At the r²SCAN level, MoBi₂O₆ (I4̄2m, tetragonal) shows an electron mass (in the ab plane) of 0.91 m_e and an electron mass (along c) of 0.76 m_e.